{"formula": "perovskite MgNi3C", "xc": "vdW-DF-cx", "Ni spin moment [μ_B]": 0.00}
{"formula": "trinickel diborate kotoite", "xc": "PBE+D3", "remark": "D3 may have made this false", "Ni spin moment [μ_B]": 1.54}